{"compound": "YScP", "space_group": "Pnma", "method": "DFT (PBEsol)", "unit cell volume (Z = 4) [Å³]": 241.2}
{"compound": "PbFCl-type CaHBr", "method": "r2SCAN meta-GGA", "unit cell volume (6 atoms) [Å³]": 121.0}